DFT results

Fm-3m Cu(100) on Cmc21 Ca3Ti2O7(100) | r2SCAN+rVV10 | shortest distance across: 2.03 Å | interface dipole: 2.50 eV
ZrB$_{12}$(100) on top of NbP(001) | r2SCAN+rVV10 | shortest distance across: 2.15 Å | contact potential: 0.671 eV
Fm-3m NbN(100) on P-3m1 Hf2N2S(0001) | r2SCAN+rVV10 | shortest distance across: 2.20 Å | interface dipole: -1.10 eV
tetragonal YSi$_2$(001) on top of BaMg$_2$As$_2$(10-11) | r2SCAN+rVV10 | shortest distance across: 2.40 Å | interface dipole: 1.39 eV
Ti$_2$AlC(0001) on top of ZnTe(110) | r2SCAN+rVV10 | shortest distance across: 2.63 Å | interface dipole: 0.72 eV
Sr$_2$In$_2$O$_5$(100) on top of RbMnF$_3$(100) | r2SCAN+rVV10 | shortest distance across: 1.96 Å
Fm-3m ZrN(100) on Pmc21 ScAlN2(010) [wurtzite (10-10)] | r2SCAN+rVV10 | shortest distance across: 2.36 Å | interface dipole: 0.38 eV
Pt(110) on top of LaTaO$_4$(100) | r2SCAN+rVV10 | shortest distance across: 2.07 Å | interface dipole: 1.95 eV